First-principles data

- rutile tin dioxide in #136: PET-OMat-S (machine-learned potential) cell volume 75.77 Å³, number of atoms in the cell 6
- ScInSb2Se6 in Pm: r2SCAN+D3(BJ) cell volume (10 atoms) 263.6 Å³, volume per atom 26.36 Å³
- TaTi3Si4 in #47: DFT-PBE cell volume 119.9 Å³, number of atoms in the cell 8
- CaRhSi in #129: SG4 cell volume (6 atoms) 115.3 Å³, volume per atom 19.21 Å³